{"compound": "V4Si4O13", "space_group": "P-1", "method": "r2SCAN+U", "energy above hull [meV/atom]": 78, "density [g/cm³]": 3.68}
{"compound": "gallium sesquisulfide (Ga2S3)", "space_group": "Imm2", "method": "DFT (r2SCAN)", "mean phonon frequency (Ga) [cm-1]": 180, "mean phonon frequency (S) [cm-1]": 263}
{"compound": "W3V2C5", "space_group": "P-6m2", "method": "SevenNet-0 (machine-learned potential)", "bulk modulus [GPa]": 313}
{"compound": "Na3ScCl6", "space_group": "R3", "method": "DFT (r2SCAN)", "formation energy [eV/atom]": -2.25}
{"compound": "RhPd3Sn4", "space_group": "Pm", "method": "DFT (r2SCAN)", "interband ε2 (3 eV)": 15, "interband ε2 (5 eV)": 8.5}
{"compound": "Ca3Pd12Bi", "space_group": "P4/mmm", "method": "DFT (r2SCAN)", "interband ε2 (0.5 eV)": 67, "interband ε2 (0.75 eV)": 41, "interband ε2 (1 eV)": 31, "interband ε2 (1.25 eV)": 26, "interband ε2 (1.5 eV)": 24, "interband ε2 (2 eV)": 22}
{"compound": "VCo3Ni4", "space_group": "I4/mmm", "method": "DFT (r2SCAN)", "width of hyperbolic range [eV]": 0.00, "mean interband ε2 from 800 to 2500 nm": 49}
{"compound": "Co2PdNb4S12", "space_group": "C2/m", "system": "(20-1) facet, treated as non-magnetic", "method": "r2SCAN+rVV10", "work function [eV]": 5.98}
{"compound": "IrCuZn6", "space_group": "Pmm2", "method": "DFT (r2SCAN)", "bulk modulus [GPa]": 134}
{"compound": "TaRhP", "space_group": "Pnma", "system": "(100) facet, top layer Ta, then Rh", "method": "DFT (r2SCAN)", "outer atoms move out from slab middle (Ta) [Å]": -0.49}
{"compound": "Mg3Pd4Al2", "space_group": "P-3m1", "system": "(11-20) facet, 8.7 Å thick layer", "method": "r2SCAN+rVV10", "remark": "doubtful: it includes the strain energy of another functional's geometry", "surface energy [J/m2]": 1.44}
{"compound": "Sr2PdUO6", "space_group": "C2/m", "method": "DFT (r2SCAN)", "energy above hull [meV/atom]": 68, "cohesive energy [eV/atom]": 5.80, "density [g/cm³]": 6.73, "formation energy with spin-orbit coupling [eV/atom]": -2.812}
{"compound": "BeGaAlTe4", "space_group": "I-4", "system": "+0.8% equibiaxial strain in (001)", "method": "DFT (r2SCAN)", "calculated smallest direct gap [eV]": 2.086}
{"compound": "Sc3Mn2Si3", "space_group": "Cmcm", "method": "DFT (r2SCAN)", "nearest neighbours (Mn–Si) [Å]": 2.39, "nearest neighbours (Sc–Si) [Å]": 2.78}
{"compound": "IrNiSn4", "space_group": "P4/mmm", "method": "PET-OMat-S (machine-learned potential)", "lowest optical phonon at the zone centre (negative if imaginary) [cm⁻¹]": 78.02}
{"compound": "V2CS2", "space_group": "R-3m", "method": "hybrid DFT (HSE06)", "calculated band gap [eV]": 0.00}